Calculated properties

We ran r2SCAN+rVV10 on V(110) on Ta2O5(111) (B-type pentoxide structure) and found that its equilibrium interface separation deq is 1.08 Å.
When the Zn(0001)/LiGaO2(100) interface is calculated with r2SCAN+rVV10, the equilibrium interface separation deq is 2.19 Å.
When the TiAl(101)/MoO2(−101) interface is calculated with r2SCAN+rVV10, the equilibrium interface separation deq is 0.97 Å.
We ran r2SCAN+rVV10 on Rh(111) on In2O3(0001) (corundum structure) and found that its equilibrium interface separation deq is 2.25 Å.
When Zr(0001) on O-ended PtCoO2(01−11) (delafossite structure) is calculated with r2SCAN+rVV10, the equilibrium interface separation deq is 1.07 Å.
When Ir(001) on Mg-ended KMgF3(001) (cubic perovskite structure) is calculated with r2SCAN+rVV10, the equilibrium interface separation deq is 2.38 Å.
When the Sn(100)/CaWO4(001) interface is calculated with r2SCAN+rVV10, the equilibrium interface separation deq is 2.90 Å.
We ran r2SCAN+rVV10 on the Na(110)/LiF(001) interface and found that its equilibrium interface separation deq is 3.07 Å.